DFT results

At the r2SCAN+D3(BJ) level, substitutional Sn on the Ta site (SnTa) (site 2 of 2) in 4Hb-tantalum(IV) sulfide (substituted fraction x = 1/12) shows a density of states within about 0.4 eV of the Fermi level of 0.495 states/eV per atom. According to HSE06 + spin-orbit coupling, conduction electrons in ferroelectric orthorhombic hafnia has a Seebeck coefficient at 300 K (doping 1e+18 per cm³) of -679 μV/K, a Seebeck coefficient at 300 K (doping 1e+19 per cm³) of -481 μV/K, a Seebeck coefficient at 300 K (doping 1e+20 per cm³) of -287 μV/K and a Seebeck coefficient at 300 K (doping 1e+21 per cm³) of -118 μV/K. According to HSE06, Ca₃Sr₃SeTeS₄ (#5) (2:2 superlattice) has a volume of 27 Å³ per atom. According to r2SCAN+rVV10, C₁₄H₁₃CuN₃OS (#2) has an electron mass (at 24° from the normal to the bc plane) of 7.6 m_e and an electron mass (at 5° from [1−1−1]) of 25 m_e. At the r²SCAN level, the Ba-Mg-Ga compound BaMg₄Ga (#51) (remark: metallic, and in good metals electrons carry most of the heat) shows a bulk over shear modulus of 1.50, a longitudinal sound speed of 4.28 km/s, a transverse sound speed of 2.54 km/s, a mean sound speed of 2.81 km/s, a Debye temperature of 278 K and a minimum lattice thermal conductivity of 0.57 W/(m K). According to HSE06 + spin-orbit coupling, electrons in Cd3SiO5 (P4/nmm) has a Seebeck coefficient at 600 K (doping 1e+18 per cm³) of -427 μV/K, a Seebeck coefficient at 600 K (doping 1e+19 per cm³) of -235 μV/K and a Seebeck coefficient at 600 K (doping 1e+20 per cm³) of -82 μV/K. At the r²SCAN level, Sm3DyN4 (Pm-3m) shows an electron density of states mass of 0.46 m_e, an effective density of conduction states at 300 K of 7.9e+18 per cm³, a distance to the next conduction band of 0.00 eV, a hole mass of 0.46 m_e, a hole density of states mass of 1.1 m_e and an effective density of valence states at 300 K of 3.1e+19 per cm³. According to r²SCAN, RbCeRuH6 (F-43m) has a distance to the next conduction band of its spin of 0.00 eV, a distance to the conduction bottom of the other spin of 0.73 eV, a hole mass of 38 m_e, a hole density of states mass of 26 m_e, an effective density of valence states at 300 K of 3.4e+21 per cm³ and a distance to the next valence band of its spin of 0.41 eV. At the r2SCAN+rVV10 level, glassy Ga₀.₉₅Mg₀.₀₅Ox (remark: a learned potential made the glass) shows a density of 5.14 g/cm³. According to optB86b-vdW, Heusler GaCo₂Fe (+0.8% equibiaxial strain in (001)) has a density of states within about 0.2 eV of the Fermi level of 0.294 states/eV per atom, a mean Fermi velocity of 5.784 10⁵ m/s, a spin polarisation near the Fermi level of 49.50 %, a largest spin moment on one atom of 2.731 μB, an energy relative to the unstrained cell of 1.014 meV/atom and a mean in-plane stress, positive in tension of 1.812 GPa. According to r²SCAN, the Pd-Al-Bi compound Pd₆AlBi (#123) has a calculated band gap of 0.0 eV. According to r²SCAN, the Pd-Pt-Cu compound Pd₃Pt₂Cu₆ (#166) has a colour CIELAB (L*) of 84, a colour CIELAB (a*) of 1, a colour CIELAB (b*) of 5 and a colour CIELAB (C*) of 5. According to r²SCAN, ordered In₀.₇₅Ga₀.₂₅Bi (#115) has a density of 7.032 g/cm³, a mean distance to the nearest neighbour of 2.868 Å, a lattice constant a of 4.706 Å, a lattice constant c of 13.33 Å and a mean distance from the Bi site to its 4 nearest neighbours of 2.884 Å. According to r²SCAN, Al₄Si₃O₁₂ (#98) has a lattice thermal conductivity along a at 300 K by the Boltzmann equation in r2SCAN of 11.35 W/(m K), a lattice thermal conductivity along b at 300 K by the Boltzmann equation in r2SCAN of 11.35 W/(m K), a lattice thermal conductivity along c at 300 K by the Boltzmann equation in r2SCAN of 8.85 W/(m K), a free path beyond which half of the heat is carried at 300 K by the Boltzmann equation in r2SCAN of 53.7 nm, a mean lattice thermal conductivity with one isotope of each element at 300 K by the Boltzmann equation in r2SCAN of 10.53 W/(m K) and a share of the heat-carrying phonons' scattering that is by four-phonon collisions at 300 K by the Boltzmann equation in r2SCAN of 2.2 %. According to r²SCAN, Co9Si4B2 (I-42m) has a formation energy of -0.3 eV per atom. According to r²SCAN, the Ta-Nb-Pd compound TaNbPd₃ (#99) has a formation energy of -0.4 eV per atom. At the r²SCAN level, Ca3Co(CN)3 (P63/m) (at 300 K) shows a frequency below which heat is carried (90%) of 181 cm-1. According to an independent-particle absorption spectrum (r2SCAN+D4, shifted to HSE06's gap), GeS₂ (germanium(IV) sulfide) (#137) has a calculated height of the onset of absorption above the band gap of 0.35 eV, a birefringence at 589 nm of 0.005 and a refractive index at 589 nm of 2.52. As measured, GeS2 (amorphous) has a refractive index of 2.1635 (at 532 nm). According to r²SCAN, scandium rhodium oxide (ScRhO₃) (#62) has an electronic permittivity by r2SCAN of 8.33. At the LDA level, the (010) surface of MgZr3Pt2PdAl2 (Amm2) (18.6 Å film) (remark: doubtful: it includes the strain energy of another functional's geometry) shows a surface energy of 2.3 J/m². According to r²SCAN, erbium nickel boride (Er₃Ni₁₃B₂) (#191) has a mean Bader basin volume (Er) of 14.3 Å³, a mean Bader basin volume (Ni) of 12.6 Å³ and a mean Bader basin volume (B) of 7.6 Å³. At the r²SCAN level, the Sr-La-Ir compound SrLa₂Ir₉ (#166) shows a states at Fermi level with spin-orbit coupling of 0.85 per eV per atom. At the r2SCAN+rVV10 level, the (100) surface of K2ReOCl5 (Pnma) (ending in half a plane of Cl over Cl) shows a filled surface states above valence top of 0.13 eV and a tensile surface stress averaged over directions of 0.0 N/m. At the r2SCAN+rVV10 level, ordered HgTe₀.₂₅Se₀.₇₅ (#31) shows a volume of 30 Å³ per atom.